Formula; Space group; Case; Method; Remark; Highest phonon wavenumber at q = 0 (without LO–TO splitting) [cm-1]
GaAlBaB₂O₇; R3; [11-20] axis strained uniaxially by +2.4%; r²SCAN+D4; without LO-TO splitting; 1311
Sr₂CuH₂Se₄O₁₂; P-1; -; r²SCAN; without LO-TO splitting; 3391